First-principles data

r2SCAN run on Pd2As in Cmc2_1 finished: shear modulus = 31.6 GPa, Young's modulus = 87.6 GPa, Poisson ratio = 0.38, density = 10.2 g/cm³, hydrostatic bulk modulus = 118 GPa, universal anisotropy index = 1.5; vs measured: Pd2As (α): density = 10.54 g/cm³ (X-ray density)